Computed values

ScFe6Ge6 in P6/mmm, (10-11) surface, terminated by 2 Ge, with 3 Fe beneath | DFT (r2SCAN) | outward relaxation of surface Ge atoms relative to the slab center 0.01 Å
Ca2MgAuN in P4/mmm | SOGGA | single-crystal elastic constant C33 133.6 GPa | single-crystal elastic constant C44 34.78 GPa | Poisson's ratio ν_H in the Hill approximation 0.266 | aggregate compressional wave velocity V_P 4.657 km s⁻¹ | polycrystalline transverse sound velocity 2.628 km s⁻¹ | Θ_D (elastic) 324.0 K
WMo2Te6 in C2/m | r2SCAN+rVV10 (remark: doubtful: the average over energy may be far from the value at the Fermi level itself, and can even change the other way) | DOS near E_F (about ±0.2 eV) 0.550 states/eV per atom
TlTbTe2 in R-3m | r2SCAN+rVV10 | ΔE_f -1.2 eV/atom
amorphous Ga–Ge–Te (8 at.% Ga, 26 at.% Ge and 66 at.% Te) | r2SCAN+rVV10 (remark: a learned potential made the glass) | harmonic vibrational heat capacity per unit mass at 100 K 0.180 J g⁻¹ K⁻¹ | harmonic vibrational heat capacity per unit mass at 150 K 0.204 J g⁻¹ K⁻¹ | harmonic vibrational heat capacity per unit mass at 200 K 0.214 J g⁻¹ K⁻¹ | harmonic vibrational heat capacity per unit mass at 250 K 0.219 J g⁻¹ K⁻¹ | harmonic vibrational heat capacity per unit mass at 300 K 0.222 J g⁻¹ K⁻¹ | harmonic vibrational heat capacity per unit mass at 400 K 0.225 J g⁻¹ K⁻¹
Cs2LiSnBr5 in Cmc21 | r2SCAN+rVV10 | E_hull 23 meV/atom | cohesive energy (E_coh) 3.14 eV/atom | D_calc 4.04 g/cm^3 | formation energy with SOC -1.569 eV/atom
K3SbO3 in P213 | DFT (r2SCAN) | average on-site force constant of K 43 N/m | average on-site force constant of Sb 410 N/m | average on-site force constant of O 151 N/m
KIn2 in Imma | DFT (r2SCAN) | ΔE_f -0.3 eV/atom
Sc2Te in Pnma | DFT (r2SCAN) | elastic stiffness constant C44 53.6 GPa | elastic stiffness constant C55 39.1 GPa | elastic stiffness constant C66 61.5 GPa
MgZrAu6 in C2/m | DFT (r2SCAN) | volume-normalized absorption cross section of a small nanosphere in water (400–700 nm) 15 μm²/μm³ | volume-normalized absorption cross section of a small nanosphere in water (700–1350 nm) 3.9 μm²/μm³
Ti3Cu3SiGe2 in P-62m | DFT (PBEsol) | electron-phonon resistivity at 300 K 102 μΩ·cm
SrNi3 in R-3m | DFT (r2SCAN) | DOS near E_F (about ±0.2 eV) 0.893 states/eV per atom | ⟨v_F⟩ 3.051 10⁵ m/s | Hill-averaged shear modulus G_H 38.04 GPa | VRH Young's modulus 99.21 GPa | single-crystal elastic constant C11 217.2 GPa | single-crystal elastic constant C12 70.92 GPa
3C-SiC (001) with a NiSb overlayer | r2SCAN with HSE06 band edges (remark: this method failed its lab check) | Schottky barrier height for electrons 0.68 eV | Schottky barrier height for holes 1.55 eV
Ba4CaZr5O15 in I-42m | DFT (r2SCAN) | D_calc 5.88 g/cm^3
Cr2Ga3Si in C2/m | DFT (r2SCAN) | theoretical energy band gap 0.0 eV
Na2CuCoSe2 in Pmma, double counting: fixed, bands: r2scan, kelvin: 600 | r2SCAN+DMFT at 600 K with a fixed double counting | share of the density of states projected onto magnetic ions at the poorer gap edge in dynamical mean-field theory (0 if there is no gap or a wide band sets it) 46 %
C7H2Ag2O6 in C2/c | r2SCAN+rVV10 | VB1–VB2 splitting 0.00 eV
RhNiAg4 in Pmmm | BLYP (remark: doubtful: it includes the strain energy of another functional's geometry) | ΔE_f 0.3 eV/atom
KBiS2 (potassium bismuth sulfide) in R-3m, K-on-Bi antisite defect | r2SCAN+rVV10 with HSE06 band edges (remark: further charges may be stable) | E_ZPL (electron capture, initial charge -1) 1.91 eV
LiAgIn2S4 in I-4, (100) surface | r2SCAN+rVV10 | surface formation energy 0.8 J/m2
CuAlS2 (103) grown on Na3Sb (10-10) | r2SCAN+rVV10 | work of separation W_sep 0.85 J/m2 | shortest film–substrate distance 2.66 Å | interface dipole potential step ΔV 2.37 eV
La2NiO4 in I4/mmm, (103) surface, ending in half a plane of O over O and La | r2SCAN+U | mean tensile surface stress (τ_11 + τ_22)/2 -0.5 N/m
Sr3Cu2O4Cl2 in I4/mmm | r2SCAN+U | magnetization M 0.0 Bohr magnetons per atom
Ba2CoIrGa6 in R-3m | DFT (r2SCAN) | bare Drude plasma energy 1.79 eV | unscreened plasma energy (minimum over polarisation directions) 1.54 eV | energy of the lowest-lying plasmon 12.30 eV | solar absorptance of an opaque sample 49 % | luminous transmittance T_lum for a 10 nm thin film 23 % | spectral width of the indefinite-permittivity range 0.00 eV
BiSF in P63mc | HSEsol | theoretical smallest direct gap 2.586 eV
TaSnSe2 in P-6m2, (11-20) surface, film thickness 8.5 Å | hybrid DFT (HSE06) | theoretical energy band gap 0.0 eV
Cu3Se2F2 in P21/c | DFT (r2SCAN) | theoretical energy band gap 0.0 eV
W2MoSe6 in P-6m2, Se-on-W antisite defect | r2SCAN+rVV10 with HSE06 band edges | charge-state transition level (−1/0) referenced to the VBM 0.93 eV | charge-state transition level (−1/0) under the CBM 0.61 eV | charge-state transition level (−2/−1) referenced to the VBM 1.24 eV | charge-state transition level (−2/−1) under the CBM 0.30 eV
AcNiSbH in P3m1, Mössbauer hyperfine parameters of 121Sb | DFT (r2SCAN) | Sb Mössbauer isomer shift with respect to InSb 1.82 mm/s | Sb quadrupole interaction eQV_zz 0.62 mm/s | V_zz(Sb) -1.41 ×10²¹ V/m² | antimony electric field gradient (EFG) asymmetry parameter 0.00
Ni3Sb2Se2 in C2/m | DFT (r2SCAN) | real permittivity ε′ at 633 nm -6.0 | imaginary relative permittivity (2nk) at 633 nm 21
Rb6VCl8 in Fm-3m | r2SCAN+U+rVV10 | magnetization M 0.2 Bohr magnetons per atom
CuSi3P4 in Fmm2 | DFT (r2SCAN) | maximum ρλ over the transport axes 90.8 ×10⁻¹⁶ Ω m²